Computed values

When Y₂Sn₃Te₆ (#12) is calculated with r2SCAN, of the electrons alone, at long wavelengths, the birefringence Δn is 0.570 and the refractive index is 4.688.
When an interstitial H atom in La(CN₂)Cl (#11) is calculated with r2SCAN with HSE06 band edges, the zero-phonon line for hole capture in charge state -1 is 2.71 eV, the reorganization energy for hole capture by the q = -1 defect is 2.02 eV, the mean phonon energy of the q → q + 1 hole-capture transition with q = -1 is 25 meV, the S (Huang–Rhys, lower bound) for h⁺ capture at q = -1 is 79.4 and the classical activation barrier to radiationless hole capture at a centre of charge -1 is 0.06 eV.
When Ba₃Sr₂CaTe₆ (#12) is calculated with HSE06 + SOC, the Seebeck coefficient at zero doping and 900 K with 1/τ(E) ∝ DOS(E) is -214 μV/K.
When Y₂AgTe (#63) is calculated with r2SCAN+rVV10, the real part of the dielectric function at 633 nm is -2.3 and the Im(ε) at 633 nm is 7.3.
We ran DFT (r2SCAN) on Ga₂SiSe (#122) (T = 300 K) and found that its lattice thermal conductivity along the a axis within a single 100 nm grain is 5.9 W/m·K, its intragrain lattice thermal conductivity along b for a grain size of 100 nm is 5.9 W/m·K and its grain-interior phonon thermal conductivity parallel to c at 100 nm grain size is 5.0 W/m·K.
When Ca₂NiRh₃Sn₄ (#115) is calculated with DFT (r2SCAN), the Sn 5p electron count per atom (filled states) is 2.9 and the occupied Sn 5p band center relative to the Fermi level is -3.15 eV.
When cubic Zn₃N₂ is calculated with HSE06 + SOC, the S (undoped, 600 K) is -595 μV/K and the S (undoped, 900 K) is -376 μV/K.
We ran r2SCAN + SOC on skippenite (Bi2TeSe2) (R-3m) (remark: The undoped crystal's own electrons and holes change the coefficient by 10 μV/K or more up to 10¹⁹ per cm³ at 300 K, up to 10²⁰ at 600 K and up to 10²⁰ at 900 K, and the second set's often at heavier doping and lower temperature too. Those values, of which some even have their sign reversed, hang on the gap, and on giving electrons and holes the same relaxation time. r2SCAN usually makes a gap too narrow. HSE06 gives these bands a gap of 0.19 eV) and found that its Seebeck coefficient at zero doping and 300 K with 1/τ(E) ∝ DOS(E) is -158 μV/K, its Seebeck coefficient at zero doping and 600 K with 1/τ(E) ∝ DOS(E) is -89 μV/K and its Seebeck coefficient at zero doping and 900 K with 1/τ(E) ∝ DOS(E) is -62 μV/K.